Computed values

With r2SCAN+rVV10 with HSE06 band edges, we obtain for the point defect In(Sb) in orthorhombic diantimony triselenide (Pnma) (site 4c at 0.36 0.25 0.96) (remark: further charges may be stable) a relaxation energy (hole capture at charge -2) of 0.32 eV, a mean phonon energy (hole capture at charge -2) of 12 meV and a lower bound on the Huang Rhys factor (hole capture at charge -2) of 25.5.